Calculated properties

- orthorhombic BaCuGdS$_2$Se [Cmcm]: r²SCAN+rVV10 formation energy -1.92 eV/atom